r2SCAN+rVV10 predicts that KRhP (P4/nmm) has an electrons outside the atoms per formula unit of 0.04.

r2SCAN+U predicts that Cu<sub>3</sub>Mo<sub>2</sub>O<sub>8</sub>(OH)<sub>2</sub> (P-1) has an energy above hull of 0.0 meV/atom and a density of 4.35 g/cm³. In the lab, Cu3Mo2O8(OH)2 (lindgrenite, P21/c) shows a density of 4.26 g/cm³.